DFT (r2SCAN) predicts that Sc4AuZn3 in #123 has a shear modulus G of 48.5 GPa, an elastic modulus of 123 GPa, a Poisson's ratio of 0.27, a density of 6.37 g/cm^3, a bulk modulus (K) of 89.1 GPa and a universal anisotropy factor A_U of 1.2.
DFT (r2SCAN) gives Ba2TaNbO6 in #225 an average volume per atom of 13.8 Å3/atom.
r2SCAN + SOC predicts that holes in Ba3Sc2TeO9 in P63mc has a thermoelectric power at 600 K and a carrier density of 1e+18 cm⁻³ of 769 μV/K, a thermoelectric power at 600 K and a carrier density of 1e+19 cm⁻³ of 571 μV/K, a thermoelectric power at 600 K and a carrier density of 1e+20 cm⁻³ of 376 μV/K and a thermoelectric power at 600 K and a carrier density of 1e+21 cm⁻³ of 203 μV/K.
hybrid DFT (HSE06) gives TiPd2 in #139 (+3% strain applied along the [100] axis) a calculated VBM–CBM gap of 0.00 eV.
hybrid DFT (HSE06) gives Li on Mg's site in akimotoite (MgSiO3) in R-3 (remark: further charges may be stable) a (+/0) defect level above the top of the valence band of 0.68 eV, a (+/0) defect level below the bottom of the conduction band of 7.45 eV, a (0/-) defect level above the top of the valence band of 0.83 eV and a (0/-) defect level below the bottom of the conduction band of 7.31 eV.
DFT (r2SCAN) predicts that MgMoN2 in #194 has a √⟨u²⟩ per Cartesian component for Mg at 298 K of 0.060 Å, a √⟨u²⟩ per Cartesian component for Mo at 298 K of 0.039 Å and a √⟨u²⟩ per Cartesian component for N at 298 K of 0.055 Å.
r2SCAN+rVV10 predicts that CsNaNpTe3 in #11 has a Cs 5p PDOS per atom integrated over occupied states of 6.0, an occupied Cs 5p band center relative to the valence band maximum of -8.19 eV, a Np 6d PDOS per atom integrated over occupied states of 2.3, a Np 5f PDOS per atom integrated over occupied states of 4.0, an occupied Np 5f band center relative to the valence band maximum of -0.85 eV and a Te 5s PDOS per atom integrated over occupied states of 1.7.
r2SCAN + SOC gives CaBi2O6 in P42/mnm (remark: The undoped crystal's own electrons and holes change the coefficient by 10 μV/K or more up to 10¹⁹ per cm³ at 300 K, up to 10²⁰ at 600 K and up to 10²¹ at 900 K, and the second set's often at heavier doping and lower temperature too. Those values, of which some even have their sign reversed, hang on the gap, and on giving electrons and holes the same relaxation time. r2SCAN usually makes a gap too narrow. HSE06 gives these bands a gap of 0.99 eV) a thermoelectric power of the undoped crystal parallel to the a axis at 300 K of -194 μV/K, a thermoelectric power of the undoped crystal parallel to the a axis at 600 K of -133 μV/K, a thermoelectric power of the undoped crystal parallel to the a axis at 900 K of -120 μV/K, a c-axis Seebeck coefficient α_c (undoped, T = 300 K) of -201 μV/K, a c-axis Seebeck coefficient α_c (undoped, T = 600 K) of -138 μV/K and a c-axis Seebeck coefficient α_c (undoped, T = 900 K) of -124 μV/K.
DFT (r2SCAN) predicts that the MnCo3Ga4 (001) surface in #123 (half a layer of Mn termination above Ga) has an electron work function of 3.99 eV.
HSE06 + SOC gives Sr5Bi2Te2S6 in P-3m1 a σ/τ at zero doping and T = 300 K of 1.1e-05 ×10¹⁸ per Ω m s, a σ/τ at zero doping and T = 600 K of 0.0079 ×10¹⁸ per Ω m s and a σ/τ at zero doping and T = 900 K of 0.081 ×10¹⁸ per Ω m s.
r2SCAN+rVV10 predicts that Ag2CdSiSe3S in #8 has a NN Si–S separation of 2.14 Å, a NN Si–Se separation of 2.28 Å, a NN Ag–S separation of 2.49 Å and a NN Cd–S separation of 2.60 Å.
r2SCAN+rVV10 gives Ca2AuSb in #38 a ρ × λ (worst axis) of 132 ×10⁻¹⁶ Ω m².
r2SCAN+U+rVV10 gives CsMnFe2Br8 in Cm a m(Mn) of -4.46 μB.
r2SCAN+rVV10 predicts that K2VSbSeS4 in #62 has an average volume per atom of 27.9 Å3/atom.
DFT (r2SCAN) predicts that Ca2TaN3 in #36 (at T = 600 K) has a κ_L along a of 5.9 W/m-K, a lattice thermal conductivity along the b axis of 6.3 W/m-K and a lattice thermal conductivity κ_l in the c direction of 9.1 W/m-K.
r2SCAN with HSE06 band edges gives interstitial O in GaAl3O6 in #2 (growth conditions giving the lowest defect formation energy) (remark: further charges may be stable) a formation energy for E_F in the middle of the band gap of 3.38 eV.